Simulation summary

Compound  Space group  Functional  Result
BaNbS3  Pma2  DFT-r2SCAN  density 4.38 g/cm³; cohesive energy 5.12 eV/atom; states at Fermi level 0.73 per eV per atom
HfTi2Os3  P-3m1  DFT-r2SCAN  density 15.11 g/cm³; energy above competing phases 42 meV/atom; cohesive energy 7.44 eV/atom; states at Fermi level 0.16 per eV per atom
Re2Si  I4/mmm  DFT-PBE  density 16.13 g/cm³; energy above competing phases 3 meV/atom; cohesive energy 6.96 eV/atom; states at Fermi level 0.42 per eV per atom
Ta2CS  P63/mmc  r²SCAN+rVV10  density 12.46 g/cm³; cohesive energy 7.71 eV/atom; states at Fermi level 0.372 per eV per atom